Calculated properties

* SrFeBO4 (space group P6_3): r2SCAN+U volume of the conventional unit cell 173.9 Å³, number of formula units Z 2
* Hf2AuAg3 (space group P4mm): PBEsol volume of the conventional unit cell 107.6 Å³, number of formula units Z 1
* AgCuHgGeTe4 (space group I-4): HSE06+D3 volume of the conventional unit cell 462.1 Å³, number of atoms in the cell 16
* Ni3SiH (space group Pm-3m): r2SCAN volume of the conventional unit cell 44.10 Å³, number of atoms in the cell 5
* Ca2In2O5 (space group Ima2): SevenNet-l3i5 (machine-learned potential) volume of the conventional unit cell (Z = 4) 528.1 Å³
* ZnHfN2 (space group R-3m): r2SCAN volume of the conventional unit cell (hexagonal axes) 165.5 Å³, number of atoms in the cell 12
* Co5Cu3 (space group P-6m2): EAM (force field) volume of the conventional unit cell 91.50 Å³, number of formula units Z 1
* rock-salt CdO: LDA volume of the conventional unit cell 101.7 Å³, number of formula units Z 4, volume per atom 12.72 Å³
* pyrite-type RuSe2: LAK volume of the conventional unit cell (Z = 4) 224.9 Å³, volume per atom 18.74 Å³
* ZrO2 (space group P4_2/nmc): PBEsol+U volume of the conventional unit cell (6 atoms) 66.53 Å³
* CsRbPdGe2 (space group P-6m2): PBEsol volume of the conventional unit cell 216.5 Å³, number of formula units Z 1
* Cs2HfCl6 (space group Fm-3m): PBEsol volume of the conventional unit cell 1102 Å³, number of formula units Z 4, volume per atom 30.61 Å³
* CaLaAsSe (space group R3m): r2SCAN volume of the conventional unit cell (hexagonal axes) 340.6 Å³, number of atoms in the cell 12
* ordered Zr0.25Ti0.75SnO3 (space group I4mm): HSE06 volume of the conventional unit cell (40 atoms) 551.2 Å³, volume per atom 13.78 Å³
* CaCd2As2 (space group P-3m1): PET-MAD-S 1.6 (machine-learned potential) volume of the conventional unit cell 121.1 Å³, number of formula units Z 1
* NbMo (space group Pm-3m): r2SCAN volume of the conventional unit cell 33.36 Å³, number of atoms in the cell 2